Calculated properties

[r2SCAN meta-GGA] Ti-V-Al compound Ti2V2Al (C2/m, monoclinic): energy above hull (E_hull) = 67 meV/atom, cohesive energy (E_coh) = 4.63 eV atom⁻¹, density of states at the Fermi energy = 0.55 per eV per atom, Sommerfeld constant without mass enhancement = 6.45 mJ/(mol K²), theoretical density = 4.76 g/cm³
[r2SCAN meta-GGA] lanthanum nickel germanide LaNi2Ge (Pmma, orthorhombic): energy above hull (E_hull) = 18 meV/atom, cohesive energy (E_coh) = 4.85 eV atom⁻¹, density of states at the Fermi energy = 0.80 per eV per atom, Sommerfeld constant without mass enhancement = 7.52 mJ/(mol K²), theoretical density = 7.65 g/cm³
[r2SCAN meta-GGA] Pr-Ti-Al compound PrTi2Al20 (Fd-3m, cubic): energy above hull (E_hull) = 1 meV/atom, density of states at the Fermi energy = 0.31 per eV per atom, Sommerfeld constant without mass enhancement = 16.8 mJ/(mol K²), theoretical density = 3.29 g/cm³; vs experimental value: Sommerfeld coefficient 100 mJ/(mol K²) (CeCr2Al20 type, single crystal, approximate, 4f part after subtracting La analogue, 2-10 K above quadrupole order, relaxation calorimetry)
[r2SCAN meta-GGA] La-Au-Ga compound La2Au3Ga5 (Ibam, orthorhombic): energy above hull (E_hull) = 0.0 meV/atom, cohesive energy (E_coh) = 3.99 eV atom⁻¹, density of states at the Fermi energy = 0.41 per eV per atom, Sommerfeld constant without mass enhancement = 9.7 mJ/(mol K²), theoretical density = 9.83 g/cm³, formation energy with SOC = -0.778 eV atom⁻¹
[r2SCAN meta-GGA] Sc-Zr-Pd-In compound ScZrPdIn (P4mm, tetragonal): energy above hull (E_hull) = 71 meV/atom, cohesive energy (E_coh) = 4.66 eV atom⁻¹, density of states at the Fermi energy = 0.70 per eV per atom, Sommerfeld constant without mass enhancement = 6.56 mJ/(mol K²), theoretical density = 7.36 g/cm³
[r2SCAN meta-GGA] calcium cobalt platinum silicide CaCo2PtSi2 (Imma, orthorhombic): energy above hull (E_hull) = 23 meV/atom, cohesive energy (E_coh) = 5.10 eV atom⁻¹, density of states at the Fermi energy = 0.17 per eV per atom, Sommerfeld constant without mass enhancement = 2.40 mJ/(mol K²), theoretical density = 7.85 g/cm³, formation energy with SOC = -0.671 eV atom⁻¹
[r²SCAN+U+rVV10] Rb4CuSb2Cl12 (C2/m, monoclinic): energy above hull (E_hull) = 0.0 meV/atom, density of states at the Fermi energy = 0.11 per eV per atom, Sommerfeld constant without mass enhancement = 5.1 mJ/(mol K²), theoretical density = 3.36 g/cm³, formation energy with SOC = -1.534 eV atom⁻¹
[r2SCAN meta-GGA] scandium arsenide Sc3As2 (Pnma, orthorhombic): energy above hull (E_hull) = 0.0 meV/atom, cohesive energy (E_coh) = 4.89 eV atom⁻¹, density of states at the Fermi energy = 0.58 per eV per atom, Sommerfeld constant without mass enhancement = 6.90 mJ/(mol K²), theoretical density = 4.62 g/cm³
[r2SCAN meta-GGA] Zr-Be-Cd compound Zr2Be2Cd (Cmmm, orthorhombic): energy above hull (E_hull) = 12 meV/atom, cohesive energy (E_coh) = 4.21 eV atom⁻¹, density of states at the Fermi energy = 0.49 per eV per atom, Sommerfeld constant without mass enhancement = 5.80 mJ/(mol K²), theoretical density = 6.19 g/cm³
[r2SCAN meta-GGA] Ni-Pt-Zn compound Ni4PtZn5 (P4/mmm, tetragonal): energy above hull (E_hull) = 17 meV/atom, cohesive energy (E_coh) = 3.48 eV atom⁻¹, density of states at the Fermi energy = 0.28 per eV per atom, Sommerfeld constant without mass enhancement = 6.6 mJ/(mol K²), theoretical density = 10.38 g/cm³, formation energy with SOC = -0.311 eV atom⁻¹
[r2SCAN meta-GGA] Hf-Zr-In compound Hf6ZrIn (Amm2, orthorhombic): energy above hull (E_hull) = 44 meV/atom, cohesive energy (E_coh) = 5.85 eV atom⁻¹, density of states at the Fermi energy = 0.81 per eV per atom, Sommerfeld constant without mass enhancement = 15.28 mJ/(mol K²), theoretical density = 11.93 g/cm³, formation energy with SOC = -0.070 eV atom⁻¹
[r2SCAN meta-GGA] Nb-Rh-Zn compound NbRhZn (P63/mmc, hexagonal): energy above hull (E_hull) = 48 meV/atom, cohesive energy (E_coh) = 4.86 eV atom⁻¹, density of states at the Fermi energy = 0.76 per eV per atom, Sommerfeld constant without mass enhancement = 5.40 mJ/(mol K²), theoretical density = 9.73 g/cm³
[r2SCAN meta-GGA] copper indium iridium oxide Cu2InIrO6 (C2/c, monoclinic): energy above hull (E_hull) = 117 meV/atom, cohesive energy (E_coh) = 4.39 eV atom⁻¹, density of states at the Fermi energy = 0.18 per eV per atom, Sommerfeld constant without mass enhancement = 4.3 mJ/(mol K²), theoretical density = 7.51 g/cm³, formation energy with SOC = -0.965 eV atom⁻¹
[r2SCAN meta-GGA] Sc-Hf-Ti compound ScHf2Ti3 (P-62m, hexagonal): energy above hull (E_hull) = 84 meV/atom, cohesive energy (E_coh) = 5.06 eV atom⁻¹, density of states at the Fermi energy = 0.69 per eV per atom, Sommerfeld constant without mass enhancement = 9.72 mJ/(mol K²), theoretical density = 7.52 g/cm³, formation energy with SOC = 0.065 eV atom⁻¹
[r2SCAN meta-GGA] Sc-Mg-Fe compound Sc2MgFe (P4/mmm, tetragonal): energy above hull (E_hull) = 48 meV/atom, cohesive energy (E_coh) = 3.64 eV atom⁻¹, density of states at the Fermi energy = 0.77 per eV per atom, Sommerfeld constant without mass enhancement = 7.20 mJ/(mol K²), theoretical density = 3.51 g/cm³
[r2SCAN meta-GGA] LaEu2B2N4 (Immm, orthorhombic): energy above hull (E_hull) = 27 meV/atom, cohesive energy (E_coh) = 5.76 eV atom⁻¹, density of states at the Fermi energy = 0.76 per eV per atom, Sommerfeld constant without mass enhancement = 16.20 mJ/(mol K²), theoretical density = 7.02 g/cm³
[r2SCAN meta-GGA] yttrium palladium germanide Y4PdGe3 (Pmm2, orthorhombic): energy above hull (E_hull) = 70 meV/atom, cohesive energy (E_coh) = 4.98 eV atom⁻¹, density of states at the Fermi energy = 0.64 per eV per atom, Sommerfeld constant without mass enhancement = 12.16 mJ/(mol K²), theoretical density = 6.15 g/cm³
[r2SCAN meta-GGA] La-Au-Al compound La2Au6Al (P-3m1, trigonal): energy above hull (E_hull) = 41 meV/atom, cohesive energy (E_coh) = 4.29 eV atom⁻¹, density of states at the Fermi energy = 0.38 per eV per atom, Sommerfeld constant without mass enhancement = 8.10 mJ/(mol K²), theoretical density = 12.68 g/cm³, formation energy with SOC = -0.742 eV atom⁻¹
[r2SCAN meta-GGA] Zr-V-Cr compound ZrVCr (Imma, orthorhombic): energy above hull (E_hull) = 66 meV/atom, cohesive energy (E_coh) = 4.55 eV atom⁻¹, density of states at the Fermi energy = 1.21 per eV per atom, Sommerfeld constant without mass enhancement = 8.58 mJ/(mol K²), theoretical density = 6.52 g/cm³
[r2SCAN meta-GGA] yttrium palladium germanide YPd2Ge2 (P4/nmm, tetragonal): energy above hull (E_hull) = 36 meV/atom, cohesive energy (E_coh) = 4.82 eV atom⁻¹, density of states at the Fermi energy = 0.48 per eV per atom, Sommerfeld constant without mass enhancement = 5.65 mJ/(mol K²), theoretical density = 8.11 g/cm³
[r2SCAN meta-GGA] Ta3CrAl2C2 (P3m1): energy above hull (E_hull) = 99 meV/atom, cohesive energy (E_coh) = 6.67 eV atom⁻¹, density of states at the Fermi energy = 0.33 per eV per atom, Sommerfeld constant without mass enhancement = 6.32 mJ/(mol K²), theoretical density = 10.1 g/cm³, formation energy with SOC = -0.453 eV atom⁻¹
[r²SCAN+U] silver copper fluoride Ag2CuF5 (Pbam, orthorhombic): energy above hull (E_hull) = 42 meV/atom, density of states at the Fermi energy = 0.40 per eV per atom, Sommerfeld constant without mass enhancement = 7.60 mJ/(mol K²), theoretical density = 6.40 g/cm³
[r²SCAN+rVV10] PdSbSe4 (C2/m, monoclinic): energy above hull (E_hull) = 48 meV/atom, cohesive energy (E_coh) = 3.24 eV atom⁻¹, density of states at the Fermi energy = 0.64 per eV per atom, Sommerfeld constant without mass enhancement = 9.00 mJ/(mol K²), theoretical density = 6.37 g/cm³, formation energy with SOC = -0.231 eV atom⁻¹
[r2SCAN meta-GGA] Y4Mg3Pt (P4/mmm): energy above hull (E_hull) = 41 meV/atom, cohesive energy (E_coh) = 3.82 eV atom⁻¹, density of states at the Fermi energy = 0.69 per eV per atom, Sommerfeld constant without mass enhancement = 12.96 mJ/(mol K²), theoretical density = 5.03 g/cm³, formation energy with SOC = -0.404 eV atom⁻¹